{"formula": "Se", "sg": "Pmma", "xc": "PBEsol", "unit cell volume [Å³]": 88.21, "number of atoms in the cell": 4, "volume per atom [Å³]": 22.05}